First-principles data

Within r²SCAN+U, Cs3MoF8 [I-42m] is found to have an energy above hull of 10 meV/atom and a density of 4.68 g/cm³. Within hybrid DFT (HSE06), Si on Hf's site in amorphous HfO2 (remark: this method failed its lab check; a learned potential made the glass) is found to have a standard deviation over sites of the transition level above valence band (+1/0) of 0.32 eV and a standard deviation over sites of the transition level above valence band (0/-2) of 0.33 eV. monoclinic Fe$_{3}$Ge$_{2}$O$_{8}$ [P2$_{1}$/c] (at 300 K) was studied in r²SCAN+U, where its frequency below which heat is carried in 100 nm grains (50%) equals 75 cm-1 and its frequency below which heat is carried in 100 nm grains (90%) equals 170 cm-1. tetragonal Sr$_{2}$Ir$_{3}$PtSn$_{4}$ [P$\bar{4}$m2] was studied in DFT (r2SCAN), where its mean Bader charge (Sr) equals 1.44 e, its mean Bader charge (Ir) equals -1.33 e, its mean Bader charge (Pt) equals -1.00 e and its mean Bader charge (Sn) equals 0.53 e. Hf2Sb [I4/mmm] was studied in DFT (r2SCAN), where its states at the Fermi level per eV per atom of its element (Hf 5d) equals 0.64, its states at the Fermi level per eV per atom of its element (Sb 5s) equals 0.028 and its states at the Fermi level per eV per atom of its element (Sb 5p) equals 0.042. La2SiO2 [I4/mmm] (no spin) was studied in DFT (r2SCAN), where its density equals 5.04 g/cm³, its cohesive energy equals 6.12 eV/atom and its states at Fermi level equals 0.671 per eV per atom. Within r²SCAN+rVV10, KPbCuCl4 [P21/m] is found to have a formation energy of -1.44 eV per atom. orthorhombic CsGeB$_{3}$O$_{7}$ [Pna2$_{1}$] was studied in DFT (r2SCAN), where its field gradient Vzz (Cs) equals -4.93 ×10²¹ V/m², its field gradient's asymmetry (Cs) equals 0.36, its quadrupole coupling size (Cs) equals 0.409 MHz, its highest NQR line (Cs) equals 0.086 MHz, its field gradient Vzz (Ge) equals -5.94 ×10²¹ V/m² and its field gradient's asymmetry (Ge) equals 0.74. Within r²SCAN+rVV10, rhodium silicide (100) grown on silicon carbide (100) [F$\bar{4}$3m] is found to have a shortest distance across of 1.82 Å. Within r²SCAN+U, monoclinic TlCrF$_{4}$ [C2/c] is found to have a field gradient Vzz (Tl) of -6.54 ×10²¹ V/m², a field gradient's asymmetry (Tl) of 0.30, a field gradient Vzz (Cr) of -5.29 ×10²¹ V/m², a field gradient's asymmetry (Cr) of 0.11, a quadrupole coupling size (Cr) of 19.2 MHz and a highest NQR line (Cr) of 9.61 MHz. Within HSE06+SOC, free carriers (electrons) in orthorhombic La$_{4}$N$_{2}$S$_{3}$ [Pnnm] is found to have a highest power factor over relaxation time (300 K) of 5.0 ×10¹⁰ W/(m K² s), a highest power factor over relaxation time (600 K) of 15 ×10¹⁰ W/(m K² s) and a highest power factor over relaxation time (900 K) of 23 ×10¹⁰ W/(m K² s). rhombohedral AgSnTe$_{2}$ [R$\bar{3}$m] was studied in r²SCAN+rVV10, where its wavelength (dip in reflectance) equals 570 nm and its reflectance (dip in reflectance) equals 35 %. hexagonal HfSSe [P6$_{3}$mc] (+0.75% uniaxial strain along [1-100]) was studied in GW (G0W0 from r²SCAN), where its theoretical band gap equals 1.75 eV. MgCu5Ge2 [P4/mmm] was studied in DFT (r2SCAN), where its states at the Fermi level per eV per atom of its element (Cu 3d) equals 0.076, its states at the Fermi level per eV per atom of its element (Ge 4s) equals 0.052 and its states at the Fermi level per eV per atom of its element (Ge 4p) equals 0.38. strontium metasilicate (10$\bar{1}$) grown on magnesium tetraboride (100) was studied in r²SCAN+rVV10 with HSE06 band edges, where its valence offset (film less substrate) equals -5.66 eV. monoclinic TiPt$_{6}$Zn$_{5}$ [C2/m] was studied in DFT (r2SCAN), where its permittivity at 633 nm (ε1) equals 3.9 and its permittivity at 633 nm (ε2) equals 24.